formula, symmetry, functional, result
tetragonal Ni2RhPt, "P4/mmm, No. 123", r²SCAN, energy above hull (E_hull) 25 meV atom⁻¹; cohesive energy (E_coh) 5.16 eV/atom; total density of states (TDOS) at EF 1.18 per eV per atom; bare electronic specific heat coefficient γ 11.12 mJ/(mol K²); theoretical density 13.49 g/cm^3; ΔHf (incl. SOC) -0.051 eV/atom
orthorhombic SrMg4O5, "Pmmn, No. 59", "PET-MAD, harmonic, at constant volume, on a structure that the potential relaxed and DFT didn't", "constant-volume heat capacity CV at 298 K (MLIP, harmonic approximation) 193 J/(mol K)"